Computed values

When Sr2Pd3Cu (P63/mmc) is calculated with DFT-r2SCAN, the states at the Fermi level per eV per atom of its element (Sr 4d) is 0.33, the states at the Fermi level per eV per atom of its element (Pd 4d) is 0.17 and the states at the Fermi level per eV per atom of its element (Cu 3d) is 0.11.
When CoGeRuO<sub>6</sub> (P-31c) (temp. 300 K) is calculated with r2SCAN+U, the median free path (heat carriers) is 35 nm, the median speed (heat carriers) is 3.5 km/s and the median lifetime (heat carriers) is 10 ps.
When holes in Nb2Ru3Ge2 (R3m) is calculated with HSE06+SOC, the highest power factor over relaxation time (300 K) is 13 ×10¹⁰ W/(m K² s), the highest power factor over relaxation time (600 K) is 34 ×10¹⁰ W/(m K² s) and the highest power factor over relaxation time (900 K) is 64 ×10¹⁰ W/(m K² s).
When C<sub>13</sub>H<sub>10</sub>Cl<sub>5</sub>NO (P-1) is calculated with DFT-HSE06, the calculated band gap is 4.31 eV.
We ran DFT-r2SCAN on CaLaNi<sub>4</sub>Ge<sub>4</sub> (P4/mmm) and found that its mean Bader charge (Ca) is 1.42 e, its mean Bader charge (La) is 1.54 e, its mean Bader charge (Ni) is -0.31 e and its mean Bader charge (Ge) is -0.43 e.
We ran DFT-HSE06 on CaHAsO<sub>4</sub> (P2/c) and found that its calculated least direct gap is 5.57 eV and its calculated band gap with spin-orbit coupling is 5.57 eV.
We ran DFT-r2SCAN on CuAu-ordered GaAlN<sub>2</sub> (temp. 600 K) and found that its frequency below which heat is carried (50%) is 128 cm-1 and its frequency below which heat is carried (90%) is 315 cm-1.
When V<sub>3</sub>In (P4/mmm) (in the Nb<sub>3</sub>In lattice) is calculated with DFT-HSE06, the density of states within about 0.2 eV of the Fermi level is 0.699 states/eV per atom and the mean Fermi velocity is 3.026 10⁵ m/s.
We ran r2SCAN+rVV10 on CuInHfTe<sub>2</sub>Se (Cmcm) and found that its bulk over shear modulus is 1.45, its longitudinal sound speed is 3.22 km/s, its transverse sound speed is 1.93 km/s, its mean sound speed is 2.13 km/s, its Debye temperature is 217 K and its minimum lattice thermal conductivity is 0.46 W/(m K).
We ran DFT-r2SCAN on LaNiPd<sub>2</sub>Ga<sub>4</sub> (R-3m) and found that its calculated band gap is 0.00 eV.
We ran DFT-r2SCAN on Ca<sub>4</sub>Rh<sub>2</sub>Ag (I4/mmm) and found that its width of hyperbolic range is 0.00 eV and its mean interband ε2 from 800 to 2500 nm is 29.
We ran DFT-r2SCAN on PtInGa (Pnma) and found that its quadrupole coupling size (Ga) is 9.26 MHz and its highest NQR line (Ga) is 4.63 MHz.
We ran DFT-r2SCAN on substitutional Au on the W site in tungsten(VI) oxide (P-42<sub>1</sub>m) (Au doping level: 25%) (remark: doubtful) and found that its net spin moment of the cell is 1 μB and its largest spin moment on one atom is 0.230 μB.
We ran r2SCAN with HSE06 band edges on N on Bi's site in DyNiBi (F-43m) (remark: 4f levels left out) and found that its transition level above valence band (0/-1) is 0.06 eV, its transition level below conduction band (0/-1) is 0.24 eV, its transition level above valence band (-1/-2) is 0.25 eV and its transition level below conduction band (-1/-2) is 0.06 eV.
We ran DFT-r2SCAN on MgIr<sub>2</sub>Zn<sub>3</sub>Si<sub>2</sub> (P3m1) and found that its electrons per atom (filled shells, Ir 5d) is 8.4, its band centre from the Fermi level (filled shells, Ir 5d) is -3.54 eV, its electrons per atom (filled shells, Zn 3d) is 10, its band centre from the Fermi level (filled shells, Zn 3d) is -7.52 eV, its electrons per atom (filled shells, Si 3p) is 3.3 and its band centre from the Fermi level (filled shells, Si 3p) is -4.25 eV.
When Mg<sub>3</sub>Hf<sub>2</sub> (R-3m) is calculated with DFT-r2SCAN, the volume is 22.7 Å³ per atom.